Simulation summary

Compound	Symmetry	System	Functional	Remark	Result
Au3SrSi2	C2/m	-	r²SCAN	-	interband imaginary permittivity ε″ at 0.5 eV 84; interband imaginary permittivity ε″ at 0.75 eV 44; interband imaginary permittivity ε″ at 1 eV 26; interband imaginary permittivity ε″ at 1.25 eV 23; interband imaginary permittivity ε″ at 1.5 eV 19; interband imaginary permittivity ε″ at 2 eV 14
Sn2TeSe6	C2/m	substitutional F on the Se site (F_{Se}), 4i site, fractional coordinates 0.17, 0, 0.09, growth regime where this defect forms most readily	r2SCAN+rVV10 with HSE06 band edges	further charges may be stable	formation energy (EF = Eg/2) 0.57 eV
Ga3CuP2Se2	P-4m2	temperature: 300, bands: hse06, carriers: electrons, doping: 19	AMSET (r2SCAN's bands fitted to HSE06's, with spin-orbit coupling)	-	thermoelectric power from AMSET for 10¹⁹ electrons/cm³ at 300 K -165 μV/K; AMSET power factor at 300 K and optimal electron doping 24.6 μW/(cm K²); maximum n-type power factor along the best axis at 300 K (AMSET) 26.2 μW/(cm K²); AMSET n-type PF_best/PF_worst at 300 K and the optimal doping for the best axis 1.2; ZT at optimal n-type doping (T = 300 K, assumed κL) 0.46
ZnCoRhTi	F-43m	-	GGA-PBEsol	without LO-TO splitting	maximum zone-center phonon frequency (no LO-TO splitting) 250 cm-1
La2CaO4	Pnma	hole carriers	r2SCAN + SOC	-	thermoelectric power (TEP) at 300 K with doping of 1e+18 per cubic centimetre 632 μV/K; thermoelectric power (TEP) at 300 K with doping of 1e+19 per cubic centimetre 434 μV/K; thermoelectric power (TEP) at 300 K with doping of 1e+20 per cubic centimetre 241 μV/K; thermoelectric power (TEP) at 300 K with doping of 1e+21 per cubic centimetre 73 μV/K
AgIr2F11	I4/mcm	-	r²SCAN	-	silver electric field gradient (Vzz) 2.76 ×10²¹ V/m²; Ag quadrupolar asymmetry parameter ηQ 0.00
Y6N5F	C2/m	+1% biaxial strain parallel to (001)	optB88-vdW	-	theoretical bandgap 0.00 eV
Ag2LiAsTe2Se2	C2	-	HSE	-	CBM effective mass 0.42 m_e